r2SCAN gives Pd2BiSe3 [P-3m1] a states at the Fermi level per eV per atom of its element (Bi 6s) of 0.032, a states at the Fermi level per eV per atom of its element (Bi 6p) of 0.61, a states at the Fermi level per eV per atom of its element (Pd 4d) of 0.42 and a states at the Fermi level per eV per atom of its element (Se 4p) of 0.34.
r2SCAN predicts that CoFe2 [P4/mmm] has a states at the Fermi level per eV per atom of its element (Fe 3d) of 0.35 and a states at the Fermi level per eV per atom of its element (Co 3d) of 0.19.
r2SCAN predicts that InNi15Mn4 [P4/mmm] has a states at the Fermi level per eV per atom of its element (Mn 3d) of 0.20, a states at the Fermi level per eV per atom of its element (Ni 3d) of 0.47, a states at the Fermi level per eV per atom of its element (In 5s) of 0.085 and a states at the Fermi level per eV per atom of its element (In 5p) of 0.20.
r2SCAN predicts that AuNiSi2 [P-3m1] has a states at the Fermi level per eV per atom of its element (Ni 3d) of 0.43, a states at the Fermi level per eV per atom of its element (Au 5d) of 0.15 and a states at the Fermi level per eV per atom of its element (Si 3p) of 0.32.
r2SCAN predicts that Ag4Au3 [Immm] has a states at the Fermi level per eV per atom of its element (Ag 4d) of 0.040 and a states at the Fermi level per eV per atom of its element (Au 5d) of 0.065.
r2SCAN predicts that HfScSi4 [Amm2] has a states at the Fermi level per eV per atom of its element (Sc 3d) of 0.40, a states at the Fermi level per eV per atom of its element (Hf 5d) of 0.36 and a states at the Fermi level per eV per atom of its element (Si 3p) of 0.14.
r2SCAN predicts that Ti3Zr4 [P63/m] has a states at the Fermi level per eV per atom of its element (Zr 4d) of 0.89 and a states at the Fermi level per eV per atom of its element (Ti 3d) of 0.85.
r2SCAN gives In2Ag4Y3 [C2/m] a states at the Fermi level per eV per atom of its element (Y 4d) of 0.84, a states at the Fermi level per eV per atom of its element (Ag 4d) of 0.062, a states at the Fermi level per eV per atom of its element (In 5s) of 0.027 and a states at the Fermi level per eV per atom of its element (In 5p) of 0.69.